Crystal  Symmetry  Case  Theory  Result
trigonal KSnP  P3m1  -  r²SCAN  volume 29.8 Å³ per atom
cubic ScCrF<sub>6</sub>(1 0 0) slab  Fm-3m  F termination above ScCrF<sub>4</sub>, from the bulk band edges  r²SCAN+U  surface EA 5.15 eV
Ti6C5  C2/m  (001) surface, ending in half a plane of C over 3 Ti  r²SCAN  scalar surface stress ½ Tr f (positive if tensile) -0.8 N/m
orthorhombic Sr<sub>2</sub>IrRuFe<sub>2</sub>Pb<sub>4</sub>  C222  -  GGA-PBEsol  net magnetization 0.47 μ_B/atom
monoclinic NaSr<sub>2</sub>InCl<sub>8</sub>  P2/m  -  r²SCAN+rVV10 shifted to the HSE06 gap  long-wavelength refractive index 1.68; ion-clamped dielectric constant 2.83; real part of the complex refractive index at 589 nm 1.71; long-wavelength Δn 0.024; optical anisotropy Δn (589 nm) 0.026; Abbe no. 40
ULi2F5  Pmmn, #59  -  HSE  maximum magnitude of the atomic-sphere moment μ(U) 2.53 μ_B
film of indium(101) on Al-ended vanadium aluminum carbide (0001)  -  -  r²SCAN+rVV10  interfacial cleavage energy 1.70 J m-2; work of adhesion (capped at twice the metal surface energy) 1.03 J m-2; Young's contact angle 0 deg; film–substrate separation 2.54 Å
tetragonal Hf<sub>3</sub>Pt<sub>12</sub>Cu  P4/mmm  -  r²SCAN  mean Bader basin volume V<sub>Bader</sub> of Hf 11.3 Å3; mean Bader basin volume V<sub>Bader</sub> of Pt 17.2 Å3; mean Bader basin volume V<sub>Bader</sub> of Cu 10.4 Å3
beta-silicon nitride  -  complex formed by a boron-on-silicon substitution and a boron-on-silicon substitution (B<sub>Si</sub>–B<sub>Si</sub>)  PBE0  E(-2/-1) - E<sub>VBM</sub> 2.29 eV
pyrope (Mg<sub>3</sub>Al<sub>2</sub>Si<sub>3</sub>O<sub>12</sub>)  -  at 600 K  r²SCAN  cutoff frequency for 50% of the phonon heat transport in 100 nm grains 162 1/cm; cutoff frequency for 90% of the phonon heat transport in 100 nm grains 575 1/cm
orthorhombic BaAsF  Cmcm  -  r²SCAN+rVV10  distance between nearest arsenic atoms 2.48 Å; Ba–F nearest-neighbor distance 2.64 Å
Pmn21 Te2SO7(010) on P-3m1 BaMg2Sb2(10-11)  -  -  r²SCAN+rVV10 with HSE06 band edges  valence-band offset (Te<sub>2</sub>SO<sub>7</sub> minus BaMg<sub>2</sub>Sb<sub>2</sub>) -4.48 eV; conduction-band offset (Te<sub>2</sub>SO<sub>7</sub> minus BaMg<sub>2</sub>Sb<sub>2</sub>) -0.822 eV